Calculated properties

Formula, Space group, Theory, Refractive index at 589 nm (along a), Refractive index at 589 nm (along b), Refractive index at 589 nm (along c)
orthorhombic KSbF4, "Pmmn, no. 59", r²SCAN shifted to the HSE06 gap, 1.60, 1.60, 1.58